Calculated properties

Calculations on CrGeO4 in P-421m with GGA-PBEsol yield a cell volume V (Z = 2) of 112.5 Å³ and a volume per atom of 9.376 Å³.
With r²SCAN, we obtain for AlFe4Ge in P3m1 a volume of the unit cell (6 atoms) of 72.36 Å³.
With GGA-PBEsol, we obtain for Cl2Fr2K2O in I4/mmm a unit cell volume of 466.2 Å³ and a number of formula units Z of 2.
With AM05, we obtain for As2Ga3Sb in I-4m2 a cell volume V (12 atoms) of 296.7 Å³ and a volume per atom of 24.73 Å³.
With r²SCAN, we obtain for As4Mo5 in I4/m a unit cell volume of 305.1 Å³ and a number of atoms in the cell of 18.
With SevenNet-l3i5 (machine-learned potential), we obtain for Sc8Cu3AgAl4 in Pm-3m a cell volume of 306.3 Å³, a number of formula units Z of 1 and a volume per atom of 19.14 Å³.
With r2SCAN+rVV10, we obtain for Pd2SeS in P-4 a unit-cell volume (16 atoms) of 295.2 Å³ and a volume per atom of 18.45 Å³.
Calculations on OPt2Se in P4/mmm with MACE-MPA-0 (machine-learned potential) yield a unit-cell volume (4 atoms) of 62.02 Å³ and a volume per atom of 15.51 Å³.
With SG4, we obtain for CSnV2 in R-3m a conventional cell volume (hexagonal axes, Z = 3) of 160.2 Å³ and a volume per atom of 13.35 Å³.
Calculations on SSr3Te2 in P-3m1 with GGA-PBEsol yield a cell volume V (6 atoms) of 195.4 Å³.
With r²SCAN, we obtain for A15 Mo3Al in Pm-3n a unit cell volume of 121.0 Å³ and a number of formula units Z of 2.
Calculations on Be8Ni4Sc in I4/mmm with r²SCAN yield a volume of the conventional unit cell (26 atoms) of 248.3 Å³.
Calculations on BiFS2Sr in P4/nmm with rev-vdW-DF2 yield a volume of the unit cell (10 atoms) of 228.6 Å³.
Calculations on BrCl4Cs2OW in I4mm with r²SCAN yield a volume of the unit cell of 558.5 Å³ and a number of formula units Z of 2.
With HSEsol, we obtain for In16S16Se7Tl in Pmm2 a unit cell volume (80 atoms) of 2401 Å³.
Calculations on Bi2MoNi9 in P4/mmm with MACE-MPA-0 (machine-learned potential) yield a conventional cell volume (Z = 1) of 159.1 Å³.
Calculations on O13Pb4Sb2Zr2 in Imm2 with PET-MAD-S 1.6 (machine-learned potential) yield a volume of the unit cell of 612.2 Å³ and a number of atoms in the cell of 42.
With HSE06+D3(BJ), we obtain for InSbSe2Te in P3m1 a unit cell volume of 131.8 Å³, a number of formula units Z of 1 and a volume per atom of 26.37 Å³.
With r²SCAN, we obtain for BaMg2AuSi in I4mm a cell volume V of 244.7 Å³ and a number of atoms in the cell of 10.
With SevenNet-0 (machine-learned potential), we obtain for AgCsF4 in P4/mmm a volume of the unit cell (Z = 1) of 118.9 Å³.
Calculations on NbO4Rh in I41md with GGA-PBEsol yield a unit cell volume of 265.3 Å³, a number of atoms in the cell of 24 and a volume per atom of 11.05 Å³.
With SevenNet-l3i5 (machine-learned potential), we obtain for GaHfIrMg in F-43m a cell volume V of 273.8 Å³ and a number of formula units Z of 4.
Calculations on B3CoNi2 in Cmcm with r²SCAN yield a cell volume of 187.4 Å³ and a number of atoms in the cell of 24.
Calculations on Be3Rh in Pm-3n with r²SCAN yield a unit-cell volume of 77.84 Å³ and a number of formula units Z of 2.
With GGA-PBEsol, we obtain for Au2InSb in P-1 a cell volume (16 atoms) of 342.3 Å³.
With GGA-PBE, we obtain for AsIn2Sb in P-4m2 a conventional cell volume (4 atoms) of 132.0 Å³.
Calculations on MgPd2Zn in Fm-3m with r²SCAN yield a volume of the conventional unit cell of 234.8 Å³, a number of formula units Z of 4 and a volume per atom of 14.67 Å³.
Calculations on Al5PdY3 in P-62m with MACE-MPA-0 (machine-learned potential) yield a unit cell volume (9 atoms) of 187.9 Å³.
Calculations on AsCsH2 in Cm with r²SCAN yield a unit cell volume (8 atoms) of 199.9 Å³.
Calculations on Al3NiTi12 in P4/mmm with r²SCAN yield a unit cell volume of 259.8 Å³ and a number of formula units Z of 1.
With r²SCAN, we obtain for CNNbSc in R3m a unit cell volume (hexagonal axes, Z = 3) of 136.1 Å³.
With PET-MAD-S 1.6+D3(BJ) (machine-learned potential), we obtain for Ca2O6SnZr in Fm-3m a unit-cell volume of 533.0 Å³ and a number of atoms in the cell of 40.